SevenNet-l3i5 (machine-learned potential) gives NaHgBiF6 (space group P3, no. 143) a unit-cell volume of 123.3 Å³ and a number of formula units Z of 1.